At the DFT-r2SCAN level, kuksite (Pb3Zn3(TeO6)(PO4)2) (remark: signs depend on the cell's orientation) shows a linear electro-optic coefficient r11 of 8.59 pm/V and a linear electro-optic coefficient r41 of 0.76 pm/V.